Calculated properties

With WC, we obtain for BeZnGeTe4 (space group I-4, tetragonal) a unit-cell volume of 385.2 Å³ and a number of formula units Z of 2. Calculations on GaMoSbSe5 (space group P-3) with r2SCAN+rVV10 yield a unit-cell volume of 1562 Å³, a number of atoms in the cell of 64 and a volume per atom of 24.40 Å³. With PBEsol, we obtain for IrNi6 (space group R-3m, rhombohedral) a unit-cell volume (hexagonal axes) of 234.7 Å³, a number of formula units Z of 3 and a volume per atom of 11.18 Å³. Calculations on Cu7ZnTa7TcN16 (space group C2/m, monoclinic) with r2SCAN yield a unit-cell volume (Z = 2) of 791.0 Å³ and a volume per atom of 12.36 Å³.